Computed values

crystal; space group; functional; V/N [Å³ per atom]
K2MnV2O7; P-421m; r2SCAN+U; 17.1